Simulation summary

We ran r2SCAN meta-GGA on Ni$_{4}$Ti$_{3}$ (space group R$\bar{3}$) and found that its cell volume (hexagonal axes) is 540.4 Å³, its number of atoms in the cell is 42 and its volume per atom is 12.87 Å³.

We ran r2SCAN meta-GGA on AlBa$_{3}$N$_{3}$ (space group P6$_{3}$/m) and found that its cell volume is 324.9 Å³ and its number of atoms in the cell is 14.

We ran r2SCAN meta-GGA on YScAu2Ga2 (space group P-3m1) and found that its unit-cell volume (Z = 1) is 117.3 Å³ and its volume per atom is 19.55 Å³.

We ran GAM on stannite SnCdAg$_{2}$Se$_{4}$ and found that its cell volume V (16 atoms) is 495.0 Å³.

We ran DFT (PBEsol) on Hf$_{4}$Sr$_{4}$O$_{11}$ (space group Amm2) and found that its unit cell volume is 537.4 Å³, its number of formula units Z is 2 and its volume per atom is 14.14 Å³.

When AuAg (space group P3m1) is calculated with PET-OMat-S (machine-learned potential), the unit cell volume is 71.43 Å³, the number of atoms in the cell is 4 and the volume per atom is 17.86 Å³.

When moganite (silicon dioxide) is calculated with r2SCAN meta-GGA, the volume of the conventional unit cell is 455.4 Å³ and the number of formula units Z is 12.

When Tl3Ce2PaS6 (space group C2/m) is calculated with r2SCAN+rVV10, the volume of the conventional unit cell (24 atoms) is 667.7 Å³.

When AlGa$_{4}$N$_{5}$ (space group I$\bar{4}$m2) is calculated with DFT (PBEsol), the volume of the unit cell is 223.9 Å³ and the number of formula units Z is 2.

When Sn2CSi2 (space group R3m) is calculated with PW91, the unit cell volume (hexagonal axes) is 672.9 Å³, the number of formula units Z is 6 and the volume per atom is 22.43 Å³.

When PoO(SeO3) (space group Ima2) is calculated with r2SCAN meta-GGA, the conventional cell volume (24 atoms) is 375.4 Å³.

We ran PET-OMat-S (machine-learned potential) on AlGaB$_{2}$As$_{2}$P$_{2}$ (space group Pm) and found that its unit cell volume (8 atoms) is 138.7 Å³ and its volume per atom is 17.34 Å³.

We ran SevenNet-0 (machine-learned potential) on Sc3Zn2In (space group P4/mmm) and found that its volume of the unit cell is 121.1 Å³ and its number of atoms in the cell is 6.

When MoNbN$_{2}$ (space group P$\bar{3}$m1) is calculated with DFT (PBE), the conventional cell volume (4 atoms) is 42.35 Å³ and the volume per atom is 10.59 Å³.

When Na3CaSi8 (space group P-3m1) is calculated with r2SCAN meta-GGA, the unit cell volume is 260.9 Å³, the number of formula units Z is 1 and the volume per atom is 21.74 Å³.

When Ni$_{2}$Fe$_{3}$ (space group Fmmm) is calculated with EAM (force field), the unit cell volume (20 atoms) is 225.1 Å³.

When GaNi$_{2}$PtSc$_{4}$ (space group R$\bar{3}$m) is calculated with PET-OMat-S (machine-learned potential), the conventional cell volume (hexagonal axes, 24 atoms) is 413.5 Å³.

When PdPb$_{2}$ (space group I4/mmm) is calculated with vdW-DF-C09, the unit cell volume is 143.4 Å³, the number of formula units Z is 2 and the volume per atom is 23.90 Å³.

When BeB2O4 (space group Pna21) is calculated with r2SCAN meta-GGA, the unit cell volume (28 atoms) is 196.3 Å³ and the volume per atom is 7.010 Å³.

We ran HISS on rutile niobium dioxide (space group P4$_{2}$/mnm) and found that its conventional cell volume (Z = 2) is 69.23 Å³.

We ran r2SCAN meta-GGA on CdZn3SSeTe2 (space group Cm) and found that its cell volume V (16 atoms) is 418.2 Å³ and its volume per atom is 26.14 Å³.

When GaLi$_{2}$LuS$_{4}$ (space group I$\bar{4}$) is calculated with PBEsol+D3(BJ), the volume of the unit cell is 339.8 Å³ and the number of formula units Z is 2.

We ran DFT (PBEsol) on CuCrTa$_{2}$ (space group P4/mmm) and found that its conventional cell volume (4 atoms) is 58.07 Å³.

When Al$_{4}$AsSb$_{3}$ (space group Pmm2) is calculated with PET-OMAD-S+D3(BJ) (machine-learned potential), the conventional cell volume is 212.6 Å³ and the number of formula units Z is 1.

We ran DFT (PBEsol) on AlZr$_{2}$ (space group I4/mcm) and found that its unit cell volume (12 atoms) is 244.6 Å³ and its volume per atom is 20.38 Å³.

We ran HSE06 hybrid DFT on Al$_{2}$Zn$_{3}$Se$_{6}$ (space group R3) and found that its unit-cell volume (hexagonal axes) is 801.6 Å³ and its number of atoms in the cell is 33.

We ran r2SCAN+rVV10 on CoGeS$_{4}$ (space group P2/m) and found that its unit cell volume (6 atoms) is 100.1 Å³.

We ran PBE+D3(BJ) on ZrHfS$_{2}$Se$_{2}$ (space group Cm) and found that its unit cell volume is 275.7 Å³, its number of atoms in the cell is 12 and its volume per atom is 22.98 Å³.

When SiTe$_{2}$ (silicon ditelluride) (space group Pa$\bar{3}$) is calculated with DFT (PBEsol), the cell volume is 302.4 Å³ and the number of formula units Z is 4.

We ran RPBE on CaPd5 (space group P6/mmm) and found that its unit cell volume is 113.9 Å³ and its number of formula units Z is 1.

We ran MACE-MPA-0 (machine-learned potential) on CaNb2O6 (space group C2/m) and found that its conventional cell volume is 258.9 Å³ and its number of atoms in the cell is 18.

We ran r2SCAN meta-GGA on Zn$_{2}$MgTe$_{3}$ (space group P6$_{3}$mc) and found that its unit cell volume (12 atoms) is 363.4 Å³.